Computed values

Calculations on Mg₃PdBi (P2₁/m, No. 11) with DFT-r2SCAN yield a PDOS(E_F) of palladium 4d orbitals per eV per atom of Pd of 0.098, a PDOS(E_F) of bismuth 6s orbitals per eV per atom of Bi of 0.015 and a PDOS(E_F) of bismuth 6p orbitals per eV per atom of Bi of 0.44. Calculations on Ba₃Ga₂Sn₄ (C2/m, No. 12) with DFT-r2SCAN yield a PDOS(E_F) of barium 5d orbitals per eV per atom of Ba of 0.61, a PDOS(E_F) of gallium 4s orbitals per eV per atom of Ga of 0.069, a PDOS(E_F) of gallium 4p orbitals per eV per atom of Ga of 0.43, a PDOS(E_F) of tin 5s orbitals per eV per atom of Sn of 0.017 and a PDOS(E_F) of tin 5p orbitals per eV per atom of Sn of 0.32. With DFT-r2SCAN, we obtain for Y₂ZrGaN (P4/mmm, No. 123) a PDOS(E_F) of yttrium 4d orbitals per eV per atom of Y of 0.49, a PDOS(E_F) of zirconium 4d orbitals per eV per atom of Zr of 0.75, a PDOS(E_F) of gallium 4s orbitals per eV per atom of Ga of 0.006, a PDOS(E_F) of gallium 4p orbitals per eV per atom of Ga of 0.047 and a PDOS(E_F) of nitrogen 2p orbitals per eV per atom of N of 0.044. Calculations on Ta₅Nb₆Mo (Cmmm, No. 65) with DFT-r2SCAN yield a PDOS(E_F) of tantalum 5d orbitals per eV per atom of Ta of 1.12, a PDOS(E_F) of niobium 4d orbitals per eV per atom of Nb of 1.09 and a PDOS(E_F) of molybdenum 4d orbitals per eV per atom of Mo of 0.68.